the study of a defect (r2SCAN, against HSE06's band edges) gives interstitial Ar in YMgScO4 in Pnma a ΔHf of the defect at EF = E_VBM + Eg/2 in its most favorable growth limit of 6.64 eV and a midgap interstitial formation energy E_form relative to the elemental phase of 6.64 eV.
the study of a defect (r2SCAN, against HSE06's band edges) gives a Cu interstitial in BeSiN₂ in #26 a ΔHf of the defect at EF = E_VBM + Eg/2 in its most favorable growth limit of 6.44 eV and an E_f(Cu_i) at EF = E_VBM + Eg/2 with μ_Cu at its elemental value of 6.44 eV.
the study of a defect (r2SCAN+rVV10, against HSE06's band edges) predicts that interstitial O in HoSeBr in Pmmn has a ΔHf of the defect at EF = E_VBM + Eg/2 in its most favorable growth limit of 2.11 eV.
the study of a defect (r2SCAN, against HSE06's band edges) predicts that a Ni interstitial in Sn₃GeO₅ in #4 has a ΔHf of the defect at EF = E_VBM + Eg/2 in its most favorable growth limit of 1.82 eV and a midgap interstitial formation energy E_form relative to the elemental phase of 1.29 eV.
the study of a defect (r2SCAN+rVV10, against HSE06's band edges) predicts that a Sb-on-Se substitution in WMo₃Se₈ in #187 has a ΔHf of the defect at EF = E_VBM + Eg/2 in its most favorable growth limit of 0.70 eV.
the study of a defect (r2SCAN, against HSE06's band edges, with one trapped carrier's self-interaction removed) predicts that a Li-on-Al substitution in ZnAlPS in #160 has a ΔHf of the defect at EF = E_VBM + Eg/2 in its most favorable growth limit of 2.33 eV.
the study of a defect (r2SCAN+rVV10, against HSE06's band edges, with one trapped carrier's self-interaction removed) predicts that a B-on-C substitution in KAlSi₃CS₆ in #160 has a ΔHf of the defect at EF = E_VBM + Eg/2 in its most favorable growth limit of -0.10 eV.
the study of a defect (r2SCAN, against HSE06's band edges, with one trapped carrier's self-interaction removed) predicts that Al on Si's site in 4H-SiC in P63mc has a ΔHf of the defect at EF = E_VBM + Eg/2 in its most favorable growth limit of 0.56 eV and an E_form (lowest-energy defect site, midgap EF, growth conditions favouring the defect) of 0.56 eV.